First-principles data

Q: What does DFT-PBEsol give for Ge1 La4 O10 Zr1 (space group Amm2, no. 38)?
A: The unit cell volume (Z = 2) is 532.7 Å³.

Q: What does DFT-PBE give for Cl3 Ge1 I3 Tl2 (space group R3m, no. 160)?
A: The unit cell volume (hexagonal axes, Z = 3) is 993.4 Å³ and the volume per atom is 36.79 Å³.

Q: What does GFN1-xTB (tight binding) give for Ga5 In1 P6 (space group P3m1, no. 156)?
A: The unit cell volume is 274.7 Å³, the number of atoms in the cell is 12 and the volume per atom is 22.89 Å³.

Task: estimate the mBEEF result for B1 Hf1 Rh3 (space group Pm-3m, no. 221).
Answer: unit cell volume (Z = 1) 67.35 Å³ and volume per atom 13.47 Å³

Task: estimate the DFT-PBEsol result for L11 PtCu (space group R-3m, no. 166).
Answer: unit cell volume (hexagonal axes) 80.79 Å³ and number of atoms in the cell 6

Q: What does DFT (r2SCAN) give for Li3 Mo4 N16 Si4 Ti3 (space group P3m1, no. 156)?
A: The unit cell volume is 300.9 Å³ and the number of formula units Z is 1.

Task: estimate the PET-OMat-S (machine-learned potential) result for Ca1 In4 Ti2 (space group I4/mmm, no. 139).
Answer: unit cell volume (14 atoms) 315.1 Å³

Q: What does DFT (r2SCAN) give for H2 Na1 P1 (space group Fddd, no. 70)?
A: The unit cell volume is 1307 Å³, the number of formula units Z is 16 and the volume per atom is 20.42 Å³.

Q: What does hybrid DFT (HSE06) give for Al1 N6 Sc4 Y1 (space group Amm2, no. 38)?
A: The unit cell volume is 275.7 Å³ and the number of formula units Z is 2.

Q: What does DFT-PBEsol give for Sb (space group P63/mmc, no. 194)?
A: The unit cell volume (2 atoms) is 52.28 Å³.

Q: What does EAM (force field) give for Ni6 Pd2 Pt1 (space group C2/m, no. 12)?
A: The unit cell volume (18 atoms) is 218.4 Å³ and the volume per atom is 12.14 Å³.

Q: What does DFT (r2SCAN) give for Ag2 Ni1 Zr1 (space group Pmmn, no. 59)?
A: The unit cell volume (Z = 4) is 271.0 Å³.

Task: estimate the CHGNet 0.3.0 (machine-learned potential) result for Hf1 O8 Si2 W1 (space group Pm, no. 6).
Answer: unit cell volume 122.1 Å³, number of formula units Z 1 and volume per atom 10.18 Å³

Task: estimate the DFT-PBEsol result for Bi1 Cd2 Rb2 Sb1 (space group P4mm, no. 99).
Answer: unit cell volume 204.7 Å³ and number of atoms in the cell 6

Q: What does MACE-MPA-0+D3(BJ) (machine-learned potential) give for LiGaSi2O6 (space group C222)?
A: The unit cell volume is 271.3 Å³ and the number of formula units Z is 2.

Q: What does DFT-PBEsol give for Lu2 Mg1 Pd3 (space group P4/mmm, no. 123)?
A: The unit cell volume (Z = 1) is 109.5 Å³.

Task: estimate the DFT-PBEsol result for Cd2 Se3 Sn1 (space group P-3m1, no. 164).
Answer: unit cell volume (6 atoms) 144.4 Å³

Q: What does PET-OMAD-S (machine-learned potential) give for KScZr2O6 (space group Pmm2)?
A: The unit cell volume (10 atoms) is 141.2 Å³ and the volume per atom is 14.12 Å³.

Task: estimate the DFT (r2SCAN) result for Co2 Hf1 Ni1 (space group P4/mmm, no. 123).
Answer: unit cell volume (4 atoms) 51.12 Å³

Task: estimate the DFT-PBEsol result for Au4 Ce1 Ga1 Zn1 (space group I-4m2, no. 119).
Answer: unit cell volume (Z = 2) 256.6 Å³

Task: estimate the MACE-MPA-0 (machine-learned potential) result for Al3 Ga1 O12 Zn6 (space group Cm, no. 8).
Answer: unit cell volume 487.9 Å³, number of formula units Z 2 and volume per atom 11.09 Å³

Q: What does hybrid DFT (HSE06) give for PdPtH6 (space group R-3)?
A: The unit cell volume (hexagonal axes, 24 atoms) is 209.1 Å³ and the volume per atom is 8.712 Å³.

Q: What does PET-MAD-S 1.6+D3(BJ) (machine-learned potential) give for O8 Si2 Ti1 Zr1 (space group P3, no. 143)?
A: The unit cell volume is 230.1 Å³ and the number of atoms in the cell is 12.

Task: estimate the DFT-PBEsol result for Co4 Ga3 W1 (space group P4/mmm, no. 123).
Answer: unit cell volume (Z = 1) 93.83 Å³ and volume per atom 11.73 Å³